Calculated properties

r²SCAN run on barium gallium germanide (Ba5Ga5Ge) (space group P-6m2, No. 187) finished: unit cell volume (11 atoms) = 332.4 Å³, volume per atom = 30.22 Å³
PBE run on Mg3PSb (space group Cmme, No. 67) finished: unit cell volume = 505.8 Å³, number of formula units Z = 4
r2SCAN+D3(BJ)-ATM run on luzonite-type InGa3As4 finished: unit cell volume = 190.8 Å³, number of atoms in the cell = 8, volume per atom = 23.85 Å³
r²SCAN run on Ca2Pd3AuGa4 (space group P-4m2) finished: unit cell volume (Z = 1) = 192.1 Å³
PET-OMat-S (machine-learned potential) run on Sc-Cu-Sn compound ScCu2Sn3 (space group P6/mmm, No. 191) finished: unit cell volume (6 atoms) = 132.4 Å³
LDA run on SrAgTeF (space group P4/nmm, No. 129) finished: unit cell volume = 166.9 Å³, number of formula units Z = 2
PBEsol run on Y5SiS4 (space group I4/m, No. 87) finished: unit cell volume (20 atoms) = 422.9 Å³
revTPSS run on KNb3O8 (space group Cmcm) finished: unit cell volume = 741.6 Å³, number of formula units Z = 4
LDA run on tantalum vanadium sulfide (TaVS5) (space group Pmm2, No. 25) finished: unit cell volume (Z = 2) = 278.4 Å³
PBEsol run on indium gallium aluminum nitride (In3GaAl2N6) (space group P3m1, No. 156) finished: unit cell volume (12 atoms) = 156.9 Å³, volume per atom = 13.08 Å³
r²SCAN run on CaC2As2 (space group R3m, No. 160) finished: unit cell volume (hexagonal axes) = 864.5 Å³, number of atoms in the cell = 45, volume per atom = 19.21 Å³
r²SCAN run on V-Cu-Zn compound VCu2Zn (space group P4/mmm, No. 123) finished: unit cell volume (4 atoms) = 49.49 Å³